Calculated properties

* CaTiO3 (calcium titanium trioxide) (space group P2_1/c), temperature: 600 K: DFT-r2SCAN lattice thermal conductivity within one 100 nm grain (a) 2.4 W/(m K), lattice thermal conductivity within one 100 nm grain (b) 2.5 W/(m K), lattice thermal conductivity within one 100 nm grain (c) 2.2 W/(m K)
* BaMgZn2 (space group Pnma), (001) facet: DFT-r2SCAN work function 2.65 eV
* Ba5P2O2 (space group Ima2): r²SCAN+rVV10 hole mass (along a) 1.1 m_e, hole mass (along c) 2.1 m_e, hole mass (along b) 4.1 m_e
* SrSiTeO6 (space group P312): DFT-r2SCAN largest longitudinal e 0.21 C/m², largest longitudinal d 1.8 pC/N, largest shear d 5.0 pC/N, size of hydrostatic d 0.0 pC/N, largest longitudinal g 20.2 mV m/N, largest thickness coupling k2 0.2 %
* BaAu2Ga3 (space group P6/mmm): DFT-r2SCAN states at the Fermi level 0.37 per eV per atom
* KZn(HPO4)(H2PO4)·H2O (space group P-1), (100) facet, H termination above O (out of HO2), HO (out of HO2) and HO: DFT-r2SCAN outer atoms move out from slab middle (H) -0.32 Å
* triclinic CaGe2O5: DFT-r2SCAN bulk modulus 136 GPa
* Ca3Rh2Ga4 (space group C2/m): DFT-r2SCAN absorption of a small sphere in water (400 to 700 nm) 23 μm²/μm³, absorption of a small sphere in water (700 to 1350 nm) 6.8 μm²/μm³
* VNiSi (space group P6_3/mmc): DFT-HSE06 transverse speed of sound in a polycrystal 3.498 km/s, elastic Debye temperature 515.3 K
* ZnInMoO4 (space group Imma): r²SCAN+U calculated least direct gap 1.73 eV
* chalcopyrite MgSnP2: Boltzmann equation in the hybrid HSE06 share of the lattice thermal conductivity that is tunnelling between modes at 300 K by the Boltzmann equation in HSE06 1.00 %, ratio of the best direction's lattice thermal conductivity to the worst's at 300 K by the Boltzmann equation in HSE06 1.17, lattice thermal conductivity in its worst direction at 300 K by the Boltzmann equation in HSE06 19.15 W/(m K), mean width of the phonons, as a share of their frequency, at 300 K by the Boltzmann equation in HSE06 0.70 %, mean lattice thermal conductivity in HSE06 at 300 K 20.2 W/(m K)
* ordered Sn0.125Ge0.875Te (space group R3m), v_Sn center: DFT-HSE06 transition level above valence band (0/-1) 0.00 eV, transition level below conduction band (0/-1) 0.56 eV, transition level above valence band (-1/-2) 0.00 eV, transition level below conduction band (-1/-2) 0.56 eV